Computed values

r²SCAN run on AlIn3P4 [P-43m], at 600 K finished: lattice thermal conductivity = 15 W/(m K), isotopically pure lattice thermal conductivity = 15 W/(m K), lattice thermal conductivity in 100 nm grains = 5.6 W/(m K), lattice thermal diffusivity = 9.1 mm²/s, isochoric heat capacity = 1.65 MJ/(m³ K), heat capacity weighted anharmonic linewidth percent of frequency = 1.3
r2SCAN+rVV10 run on YCe3Tl4S8 [R-3m], at 300 K finished: lattice thermal conductivity (a) = 1.6 W/(m K), lattice thermal conductivity (b) = 1.6 W/(m K), lattice thermal conductivity (c) = 1.1 W/(m K)
r²SCAN run on AlScCa2S5 [Cmc2_1], at 600 K finished: lattice thermal conductivity (a) = 2.0 W/(m K), lattice thermal conductivity (b) = 0.77 W/(m K), lattice thermal conductivity (c) = 0.75 W/(m K)
r²SCAN run on EuCoOS [P63mc], at 300 K finished: lattice thermal conductivity = 8.7 W/(m K), isotopically pure lattice thermal conductivity = 8.8 W/(m K), lattice thermal conductivity in 100 nm grains = 4.9 W/(m K), lattice thermal diffusivity = 4.1 mm²/s, isochoric heat capacity = 2.13 MJ/(m³ K), heat capacity weighted anharmonic linewidth percent of frequency = 1.3
r²SCAN run on CuYb2Ge4O12 [P-1], at 300 K finished: lattice thermal conductivity = 4.2 W/(m K), isotopically pure lattice thermal conductivity = 4.2 W/(m K), lattice thermal conductivity in 100 nm grains = 3.0 W/(m K), lattice thermal diffusivity = 1.8 mm²/s, isochoric heat capacity = 2.37 MJ/(m³ K), heat capacity weighted anharmonic linewidth percent of frequency = 1.9
r²SCAN run on RhYbSr3O6 [R-3c], at 300 K finished: lattice thermal conductivity = 5.3 W/(m K), isotopically pure lattice thermal conductivity = 5.3 W/(m K), lattice thermal conductivity in 100 nm grains = 3.7 W/(m K), lattice thermal diffusivity = 2.1 mm²/s, isochoric heat capacity = 2.46 MJ/(m³ K), heat capacity weighted anharmonic linewidth percent of frequency = 1.7
r²SCAN run on bismuth orthoniobate (BiNbO4) [Pnna], at 300 K finished: lattice thermal conductivity (a) = 3.1 W/(m K), lattice thermal conductivity (b) = 2.5 W/(m K), lattice thermal conductivity (c) = 2.1 W/(m K)
r2SCAN+rVV10 run on InAgSiSe4 [I-4], at 300 K finished: lattice thermal conductivity = 2.1 W/(m K), isotopically pure lattice thermal conductivity = 2.1 W/(m K), lattice thermal conductivity in 100 nm grains = 1.2 W/(m K), lattice thermal diffusivity = 1.4 mm²/s, isochoric heat capacity = 1.52 MJ/(m³ K), heat capacity weighted anharmonic linewidth percent of frequency = 2.2
r²SCAN run on MnCo3Se4 [P-43m], at 300 K finished: lattice thermal conductivity = 7.1 W/(m K), isotopically pure lattice thermal conductivity = 7.2 W/(m K), lattice thermal conductivity in 100 nm grains = 3.8 W/(m K), lattice thermal diffusivity = 3.9 mm²/s, isochoric heat capacity = 1.82 MJ/(m³ K), heat capacity weighted anharmonic linewidth percent of frequency = 0.85
r²SCAN run on beryllium diphosphide (BeP2) [P2_1/c], at 600 K finished: lattice thermal conductivity = 33 W/(m K), isotopically pure lattice thermal conductivity = 33 W/(m K), lattice thermal conductivity in 100 nm grains = 13 W/(m K), lattice thermal diffusivity = 14 mm²/s, isochoric heat capacity = 2.34 MJ/(m³ K), heat capacity weighted anharmonic linewidth percent of frequency = 0.74
r²SCAN run on NbCu3SeS3 [R3m], at 600 K finished: lattice thermal conductivity = 2.2 W/(m K), isotopically pure lattice thermal conductivity = 2.2 W/(m K), lattice thermal conductivity in 100 nm grains = 1.5 W/(m K), lattice thermal diffusivity = 1.1 mm²/s, isochoric heat capacity = 1.91 MJ/(m³ K), heat capacity weighted anharmonic linewidth percent of frequency = 6.0
r²SCAN run on Ge2ON2 [Imm2], at 600 K finished: lattice thermal conductivity = 27 W/(m K), isotopically pure lattice thermal conductivity = 28 W/(m K), lattice thermal conductivity in 100 nm grains = 16 W/(m K), lattice thermal diffusivity = 10 mm²/s, isochoric heat capacity = 2.65 MJ/(m³ K), heat capacity weighted anharmonic linewidth percent of frequency = 1.5
r2SCAN+rVV10 run on Al3AgAs2Te2 [P-4m2], at 600 K finished: lattice thermal conductivity (a) = 1.7 W/(m K), lattice thermal conductivity (b) = 1.7 W/(m K), lattice thermal conductivity (c) = 0.54 W/(m K)
r2SCAN+rVV10 run on HgI2-type zinc(II) chloride, at 300 K finished: lattice thermal conductivity = 2.8 W/(m K), isotopically pure lattice thermal conductivity = 2.9 W/(m K), lattice thermal conductivity in 100 nm grains = 2.4 W/(m K), lattice thermal diffusivity = 1.7 mm²/s, isochoric heat capacity = 1.63 MJ/(m³ K), heat capacity weighted anharmonic linewidth percent of frequency = 2.5
r²SCAN run on RbH3P2O6 [P-1], at 300 K finished: lattice thermal conductivity (a) = 1.1 W/(m K), lattice thermal conductivity (b) = 1.3 W/(m K), lattice thermal conductivity (c) = 0.74 W/(m K)
r2SCAN+U run on MgMnTeO6 [P-31c], at 300 K finished: lattice thermal conductivity (a) = 17 W/(m K), lattice thermal conductivity (b) = 17 W/(m K), lattice thermal conductivity (c) = 6.5 W/(m K)